DFT results

r2SCAN+U run on CaV2O6 [C2/m] finished: volume of the unit cell = 255.2 Å³, number of atoms in the cell = 18
r2SCAN run on Th2Zn17-type Sm2Zn17 finished: unit cell volume (hexagonal axes, Z = 3) = 892.6 Å³